Simulation summary

Formula  Space group  System  Functional  Remark  Result  measured
Au  Im-3m  (001) surface, 5.0 Å film  DFT-r2SCAN  doubtful: it includes the strain energy of another functional's geometry  surface energy γ 1.2 J/m²  Au (fcc, Fm-3m): mean surface energy 1.4 J/m²
Mn2Cu4InSn  R-3m  -  DFT-r2SCAN  -  root mean square Fermi velocity 9.53 10⁵ m/s; majority-spin plasma frequency squared minus minority-spin plasma frequency squared 21.6 eV²  -
Ba3Mn2O8  R-3m  -  r²SCAN+U  the crystal is unstable  decomposition energy per O2 released 0.60 eV per molecule  -
NbWB2  Amm2  -  DFT-r2SCAN  -  volumetric mass density 11.44 g/cm3; formation energy ΔEcp relative to the most competing phases -12 meV per atom; E_coh 7.31 eV atom⁻¹; DOS(EF) 0.37 per eV per atom  -